Calculated properties

crystal & space group & system & functional & remark & top optical phonon [cm⁻¹] \\
\hline
rhombohedral Pb$_{2}$CdSnTe$_{4}$ & R3m, rhombohedral & +2% uniaxial strain along [0001], other dimensions held & r²SCAN & without LO-TO splitting & 129 \\
tetragonal Mn$_{2}$FeAl & P4/mmm, tetragonal & on the lattice of Mn2FeGa & r²SCAN & doubtful: it relaxed to a cell whose proportions differ from the given one's by over 8%; without LO-TO splitting & 339 \\
cubic LaNiSb & F$\bar{4}$3m, cubic & - & r²SCAN & without LO-TO splitting & 161 \\
rhombohedral Hf$_{2}$In$_{2}$N & R$\bar{3}$m, rhombohedral & at 12 GPa & GGA-PBEsol & without LO-TO splitting & 598 \\
Ca2ScTaO6 & P4/mmm & - & SevenNet-0 (machine-learned potential) & without LO-TO splitting & 809 \\
rhombohedral MgZn$_{4}$S$_{5}$ & R3m, rhombohedral & on the lattice of MgCd4S5 & PET-OMAD-S (machine-learned potential) & without LO-TO splitting & 316 \\
triclinic In$_{2}$AlGaS$_{4}$ & P1, triclinic & - & GGA-PBEsol & without LO-TO splitting & 459 \\
NiAlGe & F-43m & at 12 GPa & GGA-PBEsol & without LO-TO splitting & 337 \\